Formula & Space group & Functional & Result \\
\hline
gallium titanium nitride GaTi4N3 & #194 & DFT-r2SCAN & percent a-axis strain at 1% volumetric strain 0.32; percentage lattice strain Δc/c at 1% volume dilatation 0.35 \\
titanium tin oxide TiSnO4 & #109 & DFT-r2SCAN & percent a-axis strain at 1% volumetric strain 0.41; percentage lattice strain Δc/c at 1% volume dilatation 0.19 \\
yttrium tungsten oxide Y2WO6 & #19 & DFT-r2SCAN & percent a-axis strain at 1% volumetric strain 0.29; axial strain ε_b (%) at a volume strain of 1% 0.34; percentage lattice strain Δc/c at 1% volume dilatation 0.38 \\
magnesium zinc oxide Mg2ZnO3 & #164 & DFT-r2SCAN & percent a-axis strain at 1% volumetric strain 0.34; percentage lattice strain Δc/c at 1% volume dilatation 0.33 \\